{"compound": "Hf₂Zr₂C", "space_group": "P3̄m1, #164", "method": "DFT-LDA", "unit cell volume (Z = 1) [Å³]": 90.24}
{"compound": "Mg₃NbIr₄", "space_group": "Cmmm, #65", "method": "r2SCAN meta-GGA", "conventional cell volume (16 atoms) [Å³]": 241.7, "volume per atom [Å³]": 15.11}
{"compound": "Hg₄CdSe₂Te₃", "space_group": "R3m, #160", "method": "GAM", "cell volume V (hexagonal axes, 30 atoms) [Å³]": 1096}
{"compound": "LiBaSb", "space_group": "P6₃/mmc, #194", "method": "r2SCAN meta-GGA", "volume of the unit cell [Å³]": 192.8, "number of atoms in the cell": 6}